compound  symmetry  case  method  result
Sn2Nb2O7  C2/m  (010) surface  r2SCAN meta-GGA  specific surface energy 0.17 J m-2
Ba8IrF2  C2/m  -  r²SCAN+rVV10  shear modulus 5.9 GPa; E-modulus 15.1 GPa; Poisson's ratio ν 0.29; D_calc 4.15 g/cm³; bulk modulus (K) 11.8 GPa; universal anisotropy index A^U 1.2
YCuSi(11-20) surface  P-6m2  16.3 Å thin film  r2SCAN meta-GGA  specific surface energy 1.70 J m-2
VPd6In  P4/mmm  at 10 GPa  TM  density of states N(E) averaged over approximately EF ± 0.2 eV 0.544 states/eV per atom; DOS spin polarization near EF 37.65 %; maximum site-projected spin moment 0.589 Bohr magnetons
La5Ge3  P63/mcm  -  r²SCAN+rVV10  magnetic moment per atom 0.18 μB per atom
Ba2Ge  Fm-3m  -  r2SCAN meta-GGA  E_form -0.60 eV atom⁻¹
LaSc5Zn6  Immm  -  r2SCAN meta-GGA  magnetic moment per atom 0.07 μB per atom
Ta4W5Mo4  C2/m  -  r2SCAN meta-GGA  ε″ (interband, 0.5 eV) 69; ε″ (interband, 0.75 eV) 42; ε″ (interband, 1 eV) 36; ε″ (interband, 1.25 eV) 35; ε″ (interband, 1.5 eV) 30; ε″ (interband, 2 eV) 24
Mn3FeNi12  Im-3m  -  PBEsol+DMFT  largest long-lived d-shell local moment in the paramagnetic state 3.366 Bohr magnetons; largest unscreened (instantaneous) d-shell local moment 3.561 Bohr magnetons
Hf2CoPt9  P4/mmm  -  r2SCAN meta-GGA  5d-projected local density of states at the Fermi level per eV per hafnium atom 0.18; 3d-projected local density of states at the Fermi level per eV per cobalt atom 0.33; 5d-projected local density of states at the Fermi level per eV per platinum atom 0.58
Sc3Sn4  Cmcm  -  r2SCAN meta-GGA  L* 76; colour parameter a* 0.00; color parameter b* -1; CIELAB chroma 1
Ac2Be2SiO7  P-421m  -  r2SCAN meta-GGA  electric field gradient Vzz at Be -0.58 ×10²¹ V/m²; (Vxx − Vyy)/Vzz at the Be site 0.48; abs(CQ) for Be 0.738 MHz; Be NQR frequency ν_NQR (highest line) 0.383 MHz; electric field gradient Vzz at Ac -37.1 ×10²¹ V/m²; (Vxx − Vyy)/Vzz at the Ac site 0.41